Computed values

PBEsol+DMFT gives the WRh(1 1 0) surface (P4/mmm) (9.7 Å film) a largest paramagnetic-state d-shell local moment at long times of 0.080 μB, a largest instantaneous d-shell magnetic moment of 1.278 μB and an effective mass enhancement of 1.056.